Crystal; Symmetry; experimental value; Theory; Remark; Result
PtRh2Fe; P4/mmm; -; r²SCAN+SOC; -; "bound on the energy product 160 kJ/m³; spin magnetisation 0.90 T"
NaInTe2; I-42d; -; r2SCAN meta-GGA; -; lowest optical phonon at the zone centre (negative if imaginary) 33.96 cm⁻¹
Pb3Li2Cl8; C2/m; -; r²SCAN shifted to the HSE06 gap+SOC; -; "onset of direct absorption at 1 per μm 4.05 eV; calculated onset above band gap 0.25 eV; onset of direct absorption at 10 per μm 4.36 eV; direct absorption at 589 nm 0.00 per μm; efficiency of an ideal solar cell 0.5 μm thick by direct absorption 0.0 %"
ZnErAsO; P4/nmm; -; r2SCAN meta-GGA; -; "mean on site force constant (Er) 191 N/m; mean on site force constant (Zn) 86 N/m; mean on site force constant (As) 118 N/m; mean on site force constant (O) 189 N/m"
Li3MnVP2O8F2; P-1; -; r²SCAN+U; -; "electrons per atom (filled shells, Mn 3d) 5.2; band centre from the valence band top (filled shells, Mn 3d) -2.12 eV; electrons per atom (filled shells, V 3d) 3.0; band centre from the valence band top (filled shells, V 3d) -2.48 eV; electrons per atom (filled shells, P 3p) 1.0; band centre from the valence band top (filled shells, P 3p) -6.54 eV"
MnCoBr4; C2/m; -; r²SCAN+U+rVV10 shifted to the HSE06 gap; -; "refractive index at long wavelengths 1.98; electronic permittivity 3.91; refractive index at 589 nm 2.03; birefringence at long wavelengths 0.051; birefringence at 589 nm 0.055; Abbe number 27"
AlHg2CuS4; I-4; -; rev-vdW-DF2; -; volume 22.3 Å³/atom
WMoSc2Mg2O8; C2/m; -; HSE06 hybrid DFT; not the ground state; calculated band gap 1.84 eV
SnGa2Pt8; C2/m; -; r2SCAN meta-GGA; -; states at Fermi level with spin-orbit coupling 0.46 per eV per atom
Fe3N2S; Imm2; -; r2SCAN meta-GGA; -; energy of formation -0.23 eV/atom
BaZnIn2Al; I-4m2; -; r2SCAN meta-GGA; -; "absorption of a small sphere in water (400 to 700 nm) 13 μm²/μm³; absorption of a small sphere in water (700 to 1350 nm) 6.1 μm²/μm³"
NpPt6B2; P6/mmm; -; r2SCAN meta-GGA; -; "mean Bader charge (Np) 1.78 e; mean Bader charge (Pt) -0.46 e; mean Bader charge (B) 0.50 e"
P-1 Mg2V2O7(001) on P42/mnm TiO2(100); -; -; r²SCAN+rVV10 with HSE06 band edges; -; "valence offset (film less substrate) -0.647 eV; conduction offset (film less substrate) 0.201 eV"
rhombohedral KIO3; -; KIO3 (P1): density 3930 kg/m³ (305 K), formation enthalpy -121.69 kcal/mol (298 K); r2SCAN meta-GGA; -; "energy above hull 8 meV/atom; cohesive energy 3.11 eV/atom; density 3.98 g/cm³; formation energy with spin-orbit coupling -0.974 eV/atom"
MgSc6Te8; Fm-3m; -; r²SCAN+rVV10; -; "unscreened plasma energy of free electrons 3.56 eV; lowest plasmon 16.47 eV; sunlight absorbed by an opaque piece 64 %; daylight through a 10 nm film 55 %; mean interband ε2 from 800 to 2500 nm 4.6"
CaPtGeO6; P-31c; -; r²SCAN+SOC; -; "magnetic anisotropy constant -3.27 MJ/m³; magnetic anisotropy energy -2.3 meV per magnetic atom"
cubic TiBaO3; Pm-3m; TiBaO3 (P4mm): Poisson's ratio 0.34 (296 K), longitudinal speed of sound 5.47 km/s (ceramic, poled, along poling axis), transverse speed of sound 3.03 km/s (density 5.5 g/cm3); r2SCAN meta-GGA; -; "Poisson's ratio (Hill average) 0.230; longitudinal speed of sound in a polycrystal 7.474 km/s; transverse speed of sound in a polycrystal 4.424 km/s; elastic Debye temperature 624.6 K"
F-43m GaAs(100) on F-43m BeTe(100), fit 2; -; -; r²SCAN+rVV10; -; valence offset (film less substrate) -0.12 eV
Pb5GeTe6; C2/m; -; PET-MAD-S 1.6 (machine-learned potential); without LO-TO splitting; top optical phonon 111 cm-1
NbZr2C; C2/m; -; r2SCAN meta-GGA; -; net moment 0.00 μB/atom
bilayer TaMnTe3; -; -; r²SCAN+rVV10; -; "normal stiffness 50.1 GPa/nm; shear stiffness 18.2 GPa/nm; gap between the layers' outermost nuclei 2.317 Å"
AlSc2Y3N6; P3m1; -; revPBE0; -; calculated band gap 1.69 eV
CuP2O6; P2/c; -; r²SCAN+U+rVV10; -; "shear modulus 23 GPa; Young's modulus 60 GPa"
ZnAl2S4; Fd-3m; -; G0W0@r²SCAN, with spin-orbit coupling where it matters, at 300 K; -; density-of-states mass of the holes by G0W0 5.68 mₑ